Computed values

crystal; space group; functional; unit cell volume (Z = 4) [Å³]
CaBe2N2; I4/mcm; DFT-HSE06; 209.2